DFT results

Calculations on Tl₃PO₄ (thallous phosphate) (#173) with r2SCAN yield a unit cell volume of 320.2 Å³ and a number of formula units Z of 2. Calculations on Tl₂Te₃ (dithallium tritelluride) (#9) with rev-vdW-DF2 yield a unit cell volume of 700.2 Å³ and a number of formula units Z of 4. Calculations on TiReB (#69) with PBE yield a unit cell volume of 282.9 Å³ and a number of atoms in the cell of 24. Calculations on TaCo₂Ru (#123) with LDA yield a unit cell volume (Z = 1) of 49.07 Å³. With SevenNet-l3i5 (machine-learned potential), we obtain for TiSi (titanium monosilicide) (#65) a unit cell volume (4 atoms) of 58.71 Å³. Calculations on NbAl₃ (niobium trialuminide) (#123) with r²SCAN+rVV10 yield a unit cell volume (Z = 1) of 65.72 Å³. Calculations on Si₇GeC₃Sn₃ (#8) with PBE yield a unit cell volume of 516.9 Å³ and a number of atoms in the cell of 28. Calculations on SrPdZnGa (Cm) with PBEsol (remark: doubtful: it relaxed to a cell whose proportions differ from the given one's by over 8%) yield a unit cell volume (8 atoms) of 177.9 Å³. With r²SCAN+U, we obtain for Co₂GaF₇ (#18) a unit cell volume of 455.2 Å³ and a number of atoms in the cell of 40. With GFN1-xTB (tight binding), we obtain for Ga₂AlAs₃ (#119) a unit cell volume of 278.6 Å³ and a number of formula units Z of 2. Calculations on Dy₂Nb₃Si₄ (#14) with r2SCAN yield a unit cell volume of 323.1 Å³ and a number of atoms in the cell of 18. With PET-OMAD-S (machine-learned potential), we obtain for Zr₄HfC₄ (#87) a unit cell volume (Z = 2) of 254.4 Å³. With PBEsol, we obtain for MgZn₃Se₄ (#215) a unit cell volume of 186.5 Å³, a number of formula units Z of 1 and a volume per atom of 23.31 Å³. With MACE-MPA-0 (machine-learned potential), we obtain for Cu₂GaAlS₄ (#82) a unit cell volume of 303.8 Å³ and a number of atoms in the cell of 16. Calculations on KICl₂ (potassium dichloroiodate(I)) (#194) with LDA yield a unit cell volume of 294.7 Å³ and a number of formula units Z of 2. With r²SCAN+rVV10, we obtain for RbSrScCl₆ (#163) a unit cell volume (Z = 2) of 577.6 Å³.